Calculated properties

zirconium germanate (space group Pmn2$_1$, #31)
functional: MACE-MPA-0+D3(BJ) (machine-learned potential)
conventional cell volume (12 atoms): 135.9 Å³